Simulation summary

a learned potential, quasi-harmonic to first order, at constant pressure, on a structure that the potential relaxed and DFT didn't predicts that CsCaF3 in Pm-3m has a heat capacity at constant pressure at 300 K by a learned potential of 115.5 J/(mol K). r2SCAN+rVV10 gives tetragonal Zn4MnTe4Se in I-4 a constant-volume heat capacity at 50 K of 101 J/(mol K), a constant-volume heat capacity at 100 K of 181 J/(mol K), a constant-volume heat capacity at 200 K of 228 J/(mol K), a constant-volume heat capacity at 298 K of 239 J/(mol K), a constant-volume heat capacity at 600 K of 247 J/(mol K) and a constant-volume heat capacity at 1000 K of 249 J/(mol K). DFT-r2SCAN gives rhombohedral Au2InAl in R-3m an E_hull of 111 meV atom⁻¹, an energy of cohesion of 3.44 eV atom⁻¹, a density of states at the Fermi energy of 0.33 per eV per atom, a Sommerfeld parameter γ from the bare DOS at EF of 3.16 mJ/(mol K²), a density of 11.53 g/cc and an E_form (SOC) of -0.236 eV atom⁻¹. PBEsol+DMFT gives rhombohedral Al3NiS6 in R-3 an electronic specific heat coefficient Cel/T of 17.68 mJ/(mol K²). PBEsol+DMFT predicts that tetragonal WAgPtNi in I-4m2 has an electronic specific heat coefficient Cel/T of 8.564 mJ/(mol K²). DFT-r2SCAN predicts that tetragonal YZr2Ru3 in P4/mmm has an E_hull of 0.0 meV atom⁻¹, an energy of cohesion of 6.35 eV atom⁻¹, a density of states at the Fermi energy of 0.31 per eV per atom, a Sommerfeld parameter γ from the bare DOS at EF of 4.32 mJ/(mol K²) and a density of 8.80 g/cc. DFT-r2SCAN gives Mn4CoAuN2 in P-6m2 an E_hull of 128 meV atom⁻¹, an energy of cohesion of 4.16 eV atom⁻¹, a density of states at the Fermi energy of 0.42 per eV per atom, a Sommerfeld parameter γ from the bare DOS at EF of 8.00 mJ/(mol K²), a density of 8.86 g/cc and an E_form (SOC) of -0.339 eV atom⁻¹. PBEsol+DMFT gives hexagonal Ti3C2Si in P63/mmc an electronic specific heat coefficient Cel/T of 6.486 mJ/(mol K²). Experiment gives it a Sommerfeld coefficient of 6.42 mJ/(mol K²) (MAX phase, low-temperature heat capacity).